Calculated properties

Task: estimate the LDA result for AlNiPdTi (space group F4̄3m).
Answer: density of electronic states g(E) within roughly 0.2 eV on either side of the Fermi level 0.852 states/eV per atom, average electron speed at the Fermi level 3.037 10⁵ m/s, polycrystalline shear modulus in the Voigt-Reuss-Hill approximation 46.18 GPa, modulus of elasticity (Hill average) 128.1 GPa, elastic stiffness c11 216.3 GPa and elastic stiffness c12 175.9 GPa

Task: estimate the r²SCAN result for Bi₂Eu₂Yb₂O (space group I4/mmm) (+1.5% biaxial strain in the (001) plane) (remark: doubtful: the average over energy may be far from the value at the Fermi level itself, and can even change the other way).
Answer: density of electronic states g(E) within roughly 0.2 eV on either side of the Fermi level 0.666 states/eV per atom

Q: What does GGA-PBEsol give for the (001) surface of GaCo₄Se₈ (space group F4̄3m) (15.0 Å film)?
A: The density of electronic states g(E) within roughly 0.2 eV on either side of the Fermi level is 0.390 states/eV per atom.

Q: What does HSE give for MnLaSb₂ (space group P4/nmm)?
A: The density of electronic states g(E) within roughly 0.2 eV on either side of the Fermi level is 0.438 states/eV per atom, the spin polarization near the Fermi level is 14.54 % and the maximum local spin moment is 4.160 μ_B.

Q: What does r2SCAN+rVV10 give for the (010) surface of Hf2NiGeSi (space group C2/m) (5.8 Å film)?
A: The density of electronic states g(E) within roughly 0.2 eV on either side of the Fermi level is 0.811 states/eV per atom.

Task: estimate the r²SCAN result for the (110) surface of AlCuIrTi (space group F4̄3m) (6.4 Å film).
Answer: density of electronic states g(E) within roughly 0.2 eV on either side of the Fermi level 0.711 states/eV per atom

Task: estimate the WC result for the (001) surface of Cu₄Ni₄Rh (space group I4/mmm) (3.5 Å film).
Answer: density of electronic states g(E) within roughly 0.2 eV on either side of the Fermi level 1.390 states/eV per atom, spin polarization near the Fermi level -70.05 % and maximum local spin moment 0.827 μ_B

Task: estimate the HSE result for Hf₃Te (space group Pm3̄m).
Answer: density of electronic states g(E) within roughly 0.2 eV on either side of the Fermi level 0.737 states/eV per atom and average electron speed at the Fermi level 4.104 10⁵ m/s

Task: estimate the r²SCAN result for IrRe₃ (space group Pm3̄m) (-1% biaxial strain in the (001) plane).
Answer: density of electronic states g(E) within roughly 0.2 eV on either side of the Fermi level 0.699 states/eV per atom, average electron speed at the Fermi level 5.785 10⁵ m/s, strain energy per atom 5.147 meV/atom and half-trace of the in-plane stress tensor (compression negative) -5.906 GPa

Task: estimate the GGA-PBEsol result for BaPtSn2 (space group R-3m).
Answer: density of electronic states g(E) within roughly 0.2 eV on either side of the Fermi level 0.380 states/eV per atom, average electron speed at the Fermi level 6.703 10⁵ m/s, polycrystalline shear modulus in the Voigt-Reuss-Hill approximation 28.69 GPa, modulus of elasticity (Hill average) 74.41 GPa, elastic stiffness c11 130.6 GPa and elastic stiffness c12 52.76 GPa

Task: estimate the HSE result for Mn₂YLaCSi₂ (space group Cm).
Answer: density of electronic states g(E) within roughly 0.2 eV on either side of the Fermi level 0.276 states/eV per atom

Q: What does HSE give for In₃Au₃Pd₂ (space group P6̄2m)?
A: The density of electronic states g(E) within roughly 0.2 eV on either side of the Fermi level is 0.170 states/eV per atom.